First-principles data

Compound, Space group, Method, r2SCAN Sommerfeld coefficient [mJ/(mol K²)]
monoclinic BaC, C2/m, r2SCAN with the coupling to phonons, 3.84
antiperovskite La3InO, Pm-3m, r2SCAN with the coupling to phonons, 7.92
LaNiGe2, Cmcm, r2SCAN with the coupling to phonons, 6.00
monoclinic HfZr2C2, C2/m, r2SCAN with the coupling to phonons, 5.61